According to HSE06 + SOC, ZrRu3C in Pm-3m has a undoped carriers of each sign (300 K) of 3.4e+21 per cm³, a undoped carriers of each sign (600 K) of 3.5e+21 per cm³ and a undoped carriers of each sign (900 K) of 3.5e+21 per cm³.